Calculations on Rb3KAu2Sb2 (space group Pm) with r2SCAN+rVV10 yield a ΔEf of -0.57 eV per atom.
Calculations on Sr2ZnO3 (space group Pnma) with r²SCAN yield a conduction-band effective mass of 0.35 m0.
Calculations on C14H9ClN2O2 (space group P21, #4) with r2SCAN+rVV10 yield an energy spacing of the two uppermost valence bands of 0.00 eV.
With r²SCAN, we obtain for ScNbIr2Sb2 (space group Pmn21, #31) an energy spacing of the two uppermost valence bands of 0.30 eV.
Calculations on Co3Ni3Pt (space group P63/m, #176) with r²SCAN yield an atomic volume of 11.4 Å^3/atom.
With PBEsol+DMFT, we obtain for Ir2Rh3Pt2 (space group C2/m, #12) a largest screened d-shell local moment in the paramagnetic phase of 0.150 Bohr magnetons, a maximum instantaneous local moment of a d shell of 1.294 Bohr magnetons and a QP mass enhancement of 1.109.
With r2SCAN0, we obtain for Ca2MgO3 (space group P-3m1, #164) a magnetic moment of 0.00 μB per atom.
Calculations on Ga7FeN (space group I4mm, #107) with SevenNet-0 (machine-learned potential) (remark: doubtful: the cell and its end members may not have kept one structure) yield an energy of mixing ΔE_mix (reference states: Fe8N and Ga8N, both in space group I4/mmm) of 34.87 meV atom⁻¹.
With r2SCAN with HSE06 band edges, we obtain for Vac_{Ho} in M-type HoTaO4 (in the growth that favours it most) a formation energy at the VBM for charge state +2 of 3.73 eV, a formation energy at the VBM for charge state -1 of 7.78 eV, a formation energy at the VBM for charge state -2 of 9.03 eV and a formation energy at the VBM for charge state -3 of 10.40 eV.
With r2SCAN+rVV10, we obtain for C9H19B10N (space group P-1, #2) an average Bader charge of C of -0.28 e, an average Bader charge of H of -0.25 e, an average Bader charge of B of 0.84 e and an average Bader charge of N of -1.10 e.
Calculations on recoil-free γ-ray resonance absorption by ruthenium-99 in Ru6ZnGa5 (space group Cmmm, #65) with r²SCAN yield a mean IS (vs. metallic Ru) of -0.57 mm/s.
Calculations on SnCdSeTe (space group Pmn21) with HSE06 yield a calculated band gap of 0.00 eV.